Compound; Space group; Functional; Result
monoclinic Se1 Te1 Ti1; P21/m; r2SCAN+rVV10; "titanium 3d density of states at the Fermi energy per eV per titanium atom 0.59; tellurium 5s density of states at the Fermi energy per eV per tellurium atom 0.005; tellurium 5p density of states at the Fermi energy per eV per tellurium atom 0.12; selenium 4p density of states at the Fermi energy per eV per selenium atom 0.078"
orthorhombic Si1 Ti1 V1; Pnma; r2SCAN; "titanium 3d density of states at the Fermi energy per eV per titanium atom 0.72; vanadium 3d density of states at the Fermi energy per eV per vanadium atom 0.86; silicon 3p density of states at the Fermi energy per eV per silicon atom 0.11"
Ni5CuGe3; P63/mcm; r2SCAN; "nickel 3d density of states at the Fermi energy per eV per nickel atom 0.54; copper 3d density of states at the Fermi energy per eV per copper atom 0.083; germanium 4s density of states at the Fermi energy per eV per germanium atom 0.040; germanium 4p density of states at the Fermi energy per eV per germanium atom 0.25"
gamma-TiCu; P4/nmm; r2SCAN; "titanium 3d density of states at the Fermi energy per eV per titanium atom 0.74; copper 3d density of states at the Fermi energy per eV per copper atom 0.057"
orthorhombic Hg3 Sn3 Th2; Pmmm; r2SCAN; "thorium 6d density of states at the Fermi energy per eV per thorium atom 0.68; thorium 5f density of states at the Fermi energy per eV per thorium atom 0.45; mercury 5d density of states at the Fermi energy per eV per mercury atom 0.022; tin 5s density of states at the Fermi energy per eV per tin atom 0.041; tin 5p density of states at the Fermi energy per eV per tin atom 0.39"
monoclinic Ag2 Al1 Zn8; C2/m; r2SCAN; "silver 4d density of states at the Fermi energy per eV per silver atom 0.051; zinc 3d density of states at the Fermi energy per eV per zinc atom 0.009; aluminum 3p density of states at the Fermi energy per eV per aluminum atom 0.32"
ScZrAl2; P4/mmm; r2SCAN; "scandium 3d density of states at the Fermi energy per eV per scandium atom 1.16; zirconium 4d density of states at the Fermi energy per eV per zirconium atom 0.99; aluminum 3p density of states at the Fermi energy per eV per aluminum atom 0.28"
orthorhombic Co1 Ni1 Sc1; Imma; r2SCAN; "scandium 3d density of states at the Fermi energy per eV per scandium atom 0.41; cobalt 3d density of states at the Fermi energy per eV per cobalt atom 0.80; nickel 3d density of states at the Fermi energy per eV per nickel atom 0.59"
tetragonal Co3 Cu1 Sc4; P4/mmm; r2SCAN; "scandium 3d density of states at the Fermi energy per eV per scandium atom 0.44; cobalt 3d density of states at the Fermi energy per eV per cobalt atom 0.16; copper 3d density of states at the Fermi energy per eV per copper atom 0.12"
tetragonal Ba2 Nb5 O9; P4/mmm; r2SCAN; "barium 5d density of states at the Fermi energy per eV per barium atom 0.020; niobium 4d density of states at the Fermi energy per eV per niobium atom 0.39; oxygen 2p density of states at the Fermi energy per eV per oxygen atom 0.028"
MgRh6Zn; C2/m; r2SCAN; "rhodium 4d density of states at the Fermi energy per eV per rhodium atom 0.76; zinc 3d density of states at the Fermi energy per eV per zinc atom 0.022"
tetragonal Se1 Zr3; I-4; r2SCAN; "zirconium 4d density of states at the Fermi energy per eV per zirconium atom 0.81; selenium 4p density of states at the Fermi energy per eV per selenium atom 0.076"